Simulation summary

Bi$_{2}$MoO$_{6}$ (space group Pbca) | HSE06 | theoretical min. direct gap: 1.18 eV | theoretical E$_{g}$^SOC: 1.04 eV | theoretical E$_{g}$^dir (with SOC): 1.23 eV; vs experiment: Bi2MoO6 (Pca21): band gap = 2.8 eV
Ba$_{8}$Sr$_{7}$Ca$_{8}$EuMo$_{8}$O$_{48}$ (space group P1) | r²SCAN | modulus of rigidity (G): 58 GPa | Young's modulus of elasticity: 150 GPa
Sc$_{6}$AuAs$_{2}$Se$_{3}$ (space group C2/m) | r²SCAN | incompressibility: 86 GPa
CoGa$_{4}$Al (space group I4/mcm), tin incorporated on the aluminum sublattice (SnAl), 1 in every 4 substituted | r²SCAN+SOC | DOS within ~0.4 eV of E$_{F}$: 0.330 states/eV per atom
Ba$_{2}$BiSb$_{2}$ (space group Immm) | r²SCAN+rVV10 | theoretical electronic band gap: 0.00 eV
Rb$_{3}$VO(CO$_{3}$)(O$_{2}$)$_{2}$ (space group Cm) | r²SCAN | peak center of the strongest Raman line: 492 cm⁻¹ | percentage of the total Raman spectral area in the strongest line: 15 | Raman efficiency (strongest line): 47 ×10⁻⁹ per cm per sr | total Raman scattering efficiency S: 320 ×10⁻⁹ per cm per sr | average ion-clamped dielectric constant: 2.55
FeCo$_{14}$Ir (space group Amm2) | r²SCAN | g(E$_{F}$): 0.66 per eV per atom
NaH2PO2 (space group C2/m) | r²SCAN+rVV10 | mean atomic volume: 14.1 Å3/atom
Rb$_{4}$Fe$_{2}$S$_{5}$ (space group P-1) | r²SCAN+rVV10 | nearest-neighbour bond length d(Fe–S): 2.21 Å | nearest-neighbour bond length d(Rb–S): 3.14 Å
Sr$_{3}$NiInO$_{6}$ (space group P2$_{1}$/c) | r²SCAN+U | density-of-states mass of conduction electrons: 4.1 m0 | electron effective density of states (Nc) at 300 K: 2.1e+20 cm^-3 | CB1–CB2 separation within the CBM spin channel: 0.00 eV | absolute energy difference between the majority- and minority-spin conduction band edges: 1.56 eV | m$_{h}$: 5.8 m0 | m*$_{DOS}$,h: 5.0 m0
Ni$_{4}$Si$_{3}$B (space group Pm) | r²SCAN | net magnetic moment μ: 0.00 μB per atom
C$_{17}$H$_{15}$N$_{3}$O$_{3}$ (space group Cc) | r²SCAN+rVV10 | mean atomic volume: 9.2 Å3/atom